Computed values

With r2SCAN+rVV10, we obtain for Fm-3m ErAs(100) on Fm-3m PbS(100) (remark: this method failed a lab check: work of separation) a work of separation W_sep of 1.42 J/m^2.
With r2SCAN+rVV10, we obtain for a trigonal lanthanum oxysulfide (0001)/hexagonal scandium oxysulfide (0001) junction a work of separation W_sep of 0.954 J/m^2, a shortest interatomic distance across the interface of 2.02 angstrom and an interface dipole (ID) of -1.15 eV.